First-principles data

| compound | symmetry | method | optical absorption edge at 1 μm⁻¹ (direct transitions only) [eV] | calculated absorption onset relative to the band gap [eV] | optical absorption edge at 10 μm⁻¹ (direct transitions only) [eV] | α_direct at λ = 589 nm [per μm] | η_max of an ideal 0.5 μm thick solar cell (direct transitions only) [%] |
|---|---|---|---|---|---|---|---|
| ordered Ba0.25Sr0.5Ca0.25S | P2/m | r2SCAN+rVV10 shifted to the HSE06 gap | 3.57 | 0.30 | 3.94 | 0.00 | 1.2 |
| Na3Ca2PaO6 | C2/m | r2SCAN shifted to the HSE06 gap | 5.53 | 0.09 | 6.49 | 0.00 | 0.0 |